Q: What does r2SCAN meta-GGA give for intermetallic Sr2Ag5Ga3 [P-4m2, tetragonal]?
A: The shear modulus G is 21.4 GPa, the modulus of elasticity in tension is 57.4 GPa, the Poisson's ratio σ is 0.34, the ρ_calc is 6.93 g/cm^3, the bulk modulus B is 59.9 GPa and the universal anisotropy index (5G_V/GR + KV/KR − 6) is 0.16.

Q: What does r2SCAN meta-GGA give for the copper gallium aluminum oxide Cu2GaAlO4 [P-3m1, trigonal] (+0.8% biaxial strain in the (0001) plane)?
A: The theoretical smallest valence-to-conduction band gap at the same k-point is 2.573 eV.

Task: estimate the r2SCAN with HSE06 band edges result for Si on the Mg site in olivine-type Mg2SiSe4 (site 4a at 0 0 0, in the growth that favours it most).
Answer: formation energy E_f of the defect with charge +2 for a Fermi level at the top of the valence band -0.72 eV, formation energy E_f of the defect with charge +1 for a Fermi level at the top of the valence band 0.23 eV, formation energy E_f of the defect with charge 0 for a Fermi level at the top of the valence band 1.53 eV, formation energy E_f of the defect with charge -1 for a Fermi level at the top of the valence band 4.86 eV and formation energy E_f of the defect with charge -2 for a Fermi level at the top of the valence band 8.08 eV

Q: What does r2SCAN+rVV10 with HSE06 band edges give for WSeTe/platinum diselenide bilayer?
A: The Ec(WSeTe) - Ec(PtSe2) is 0.780 eV.

Q: What does r2SCAN meta-GGA give for the sodium lithium hafnium oxide Na3LiHf2O6 [C2/m, monoclinic]?
A: The hole effective mass at 2° from the a axis is 2.1 m0, the hole mass along the b-axis is 2.3 m0 and the mh at 2° to the (001) plane normal is 9.6 m0.

Task: estimate the r2SCAN with HSE06 band edges result for F on the O site in orthorhombic lutetium molybdate (site 8d at 0.24 0.32 0.48, in the growth that favours it most) (remark: further charges may be stable).
Answer: formation energy E_f of the defect with charge +1 for a Fermi level at the top of the valence band -2.12 eV and formation energy E_f of the defect with charge 0 for a Fermi level at the top of the valence band 1.95 eV

Q: What does G₀W₀@r2SCAN give for BaIn2Te2S2 [Cccm]?
A: The bandgap calculated with G0W0 is 3.00 eV.

Task: estimate the MACE-MPA-0 (machine-learned potential) result for the strontium lanthanum niobium oxide SrLa2Nb2O9 [I4/mmm, tetragonal].
Answer: softest optical mode frequency at q = 0 (negative if unstable) -66.75 cm⁻¹

Q: What does r2SCAN meta-GGA give for Rb2Zn(SeO4)2·6H2O [P21/c]?
A: The ΔE_hull is 0.0 meV atom⁻¹, the cohesive energy per atom is 3.62 eV atom⁻¹ and the ρ_calc is 2.91 g/cm^3.

Q: What does r2SCAN meta-GGA give for intermetallic Sc3Au4Sn4 [Immm, orthorhombic]?
A: The D(EF) is 0.29 per eV per atom.

Q: What does r2SCAN+SOC give for hole carriers in indium selenide InSe2 [C2/m, monoclinic] (remark: The undoped crystal's own electrons and holes change the coefficient by 10 μV/K or more up to 10¹⁸ per cm³ at 600 K and up to 10¹⁹ at 900 K, and the second set's often at heavier doping and lower temperature too. Those values, of which some even have their sign reversed, hang on the gap, and on giving electrons and holes the same relaxation time. r2SCAN usually makes a gap too narrow. HSE06 gives these bands a gap of 0.87 eV)?
A: The largest ratio of power factor to scattering time at 300 K is 11 ×10¹⁰ W/(m K² s), the largest ratio of power factor to scattering time at 600 K is 27 ×10¹⁰ W/(m K² s) and the largest ratio of power factor to scattering time at 900 K is 44 ×10¹⁰ W/(m K² s).

Task: estimate the r2SCAN meta-GGA result for intermetallic NbAuSn2 [R-3m, rhombohedral].
Answer: theoretical energy gap 0.00 eV

Task: estimate the r2SCAN with HSE06 band edges result for K on the Ba site in barium lanthanum platinum oxide BaLa2PtO5 [P4/mbm, tetragonal] (in the growth that favours it most) (remark: further charges may be stable).
Answer: formation energy E_f of the defect with charge -1 for a Fermi level at the top of the valence band 0.83 eV

Task: estimate the r2SCAN meta-GGA result for Ba3Ti3O6(BO3)2 [P-62m, hexagonal].
Answer: ΔHf -3.21 eV atom⁻¹

Task: estimate the PET-MAD-S 1.6 (machine-learned potential) result for Al2Ga2NPAs2 [C2].
Answer: bulk modulus K 90 GPa

Q: What does r2SCAN meta-GGA give for Pd5TlTe [P4/mmm]?
A: The Pd 4d partial density of states at the Fermi level per eV per Pd atom is 0.29, the Tl 6s partial density of states at the Fermi level per eV per Tl atom is 0.035, the Tl 6p partial density of states at the Fermi level per eV per Tl atom is 0.31, the Te 5s partial density of states at the Fermi level per eV per Te atom is 0.086 and the Te 5p partial density of states at the Fermi level per eV per Te atom is 0.47.

Task: estimate the r2SCAN+rVV10 result for BaPtBi [P-6m2].
Answer: bandgap calculated with spin–orbit coupling (SOC) 0.00 eV

Q: What does r2SCAN meta-GGA give for Li4BaAg2 [P42/mnm]?
A: The reflectivity for light of wavelength 450 nm is 55 %, the reflectivity for light of wavelength 550 nm is 74 %, the reflectivity for light of wavelength 633 nm is 79 % and the reflectivity for light of wavelength 650 nm is 79 %.

Q: What does r2SCAN meta-GGA give for the rhodium tin germanide Rh4Sn3Ge [Pm, monoclinic]?
A: The principal component of the electric field gradient at the germanium site is 5.58 ×10²¹ V/m², the electric field gradient asymmetry η at the germanium nucleus is 0.38, the Ge quadrupolar coupling constant CQ (absolute value) is 26.4 MHz and the highest pure quadrupole resonance frequency of germanium is 4.35 MHz.

Q: What does r2SCAN meta-GGA give for the copper gold silicide Cu6AuSi [P-6m2, hexagonal]?
A: The hyperbolic window width is 0.00 eV and the average interband contribution to Im(ε) in the 800–2500 nm range is 57.

Q: What does r2SCAN with HSE06 band edges give for N on the O site in CoBO3 [R-3c, rhombohedral]?
A: The ZPL energy for hole capture by the -1 charge state is 2.76 eV, the Franck–Condon relaxation energy on hole trapping by the -1 charge state is 0.24 eV, the average phonon energy ⟨ħω⟩ for hole trapping at a defect of charge -1 is 122 meV, the HR factor S, lower limit (h⁺ capture, charge state -1) is 1.9, the ΔEb (classical, nonradiative hole capture, q = -1) is 6.74 eV and the photoluminescence peak energy for radiative recombination of a valence-band hole with the defect in charge state -1 is 2.53 eV.

Measurements on Dy on GaAs find a Schottky barrier for electrons of 0.85 eV (single crystal, (100) face, n-type, I-V).
Q: What does r2SCAN+rVV10 with HSE06 band edges give for hexagonal dysprosium(0001) on top of cubic gallium arsenide (110), fit 2 (remark: this method failed a lab check: a barrier's change between two metals on one substrate; 4f levels left out)?
A: The n-type barrier height is 0.558 eV and the p-type barrier height is 0.748 eV.

Q: What does r2SCAN meta-GGA give for YPtF7 [P21/c]?
A: The 46 component of the elastic stiffness tensor in Voigt notation is -20.6 GPa.

Task: estimate the r2SCAN+rVV10 result for intermetallic YAuAgIn (110) [F-43m, cubic] (4.9 Å film).
Answer: density of states within about 0.2 eV of the Fermi energy 0.525 states/eV per atom

Task: estimate the r2SCAN+U and PBEsol+U result for pentavanadium octasulfide [C2/m, monoclinic].
Answer: highest polar LO phonon frequency 420 cm⁻¹

Task: estimate the r2SCAN+rVV10 with HSE06 band edges result for Mo on the Te site in In2MoO4(TeO3)2 [P2_1/c, monoclinic] (site 4e at 0.39 0.23 0.76, in the growth that favours it most).
Answer: formation energy E_f of the defect with charge +2 for a Fermi level at the top of the valence band -2.99 eV, formation energy E_f of the defect with charge 0 for a Fermi level at the top of the valence band 1.89 eV, formation energy E_f of the defect with charge -1 for a Fermi level at the top of the valence band 4.85 eV, formation energy E_f of the defect with charge -3 for a Fermi level at the top of the valence band 12.46 eV and formation energy E_f of the defect with charge -4 for a Fermi level at the top of the valence band 16.88 eV

Experiment gives CsPbI3 (Pnma) a bulk modulus of 27.7 GPa (orthorhombic Pnma, 298 K, synchrotron XRD).
Q: What does r2SCAN+rVV10 give for yellow-phase caesium lead iodide?
A: The shear modulus G is 7.8 GPa, the modulus of elasticity in tension is 20.1 GPa, the Poisson's ratio σ is 0.29, the ρ_calc is 5.39 g/cm^3, the bulk modulus B is 15.9 GPa and the universal anisotropy index (5G_V/GR + KV/KR − 6) is 0.59.

Task: estimate the r2SCAN meta-GGA result for Rh on the Fe site (next to 8 Fe) in triiron silicide [Fm-3m, cubic] (1 in 24).
Answer: unit-cell parameter a 5.653 angstrom, avg. dopant–NN distance (8 neighbors) 2.490 angstrom and relative change in volume per atom 1.706 %

Task: estimate the r2SCAN meta-GGA result for PbFCl-type PrOCl [P4/nmm].
Answer: ν of the strongest IR band 344 cm⁻¹, IR intensity of the most intense mode 1181 km/mol, infrared intensity sum 1767 km/mol and highest polar LO phonon frequency 545 cm⁻¹

Task: estimate the r2SCAN+rVV10 shifted to the HSE06 gap result for the francium platinum hydride Fr2PtH2 [I4/mmm, tetragonal].
Answer: refractive index in the long-wavelength limit 2.32, electronic contribution to the dielectric constant 5.36, n at 589 nm 2.93, long-wavelength birefringence 0.201, refractive-index anisotropy at 589 nm 0.869 and direct absorption edge (α = 1 μm⁻¹) 2.07 eV

Task: estimate the HSE06+SOC result for hole carriers in zinc nitride [Ia-3, cubic].
Answer: thermopower at 600 K for a doping level of 1e+18 cm⁻³ 722 uV/K, thermopower at 600 K for a doping level of 1e+19 cm⁻³ 524 uV/K, thermopower at 600 K for a doping level of 1e+20 cm⁻³ 327 uV/K and thermopower at 600 K for a doping level of 1e+21 cm⁻³ 141 uV/K

Task: estimate the HSE06 with r2SCAN's spin-orbit shift result for CH/Mo0.25W0.75Te2 bilayer.
Answer: theoretical bandgap of Mo0.25W0.75Te2 1.22 eV and theoretical bandgap of CH 4.32 eV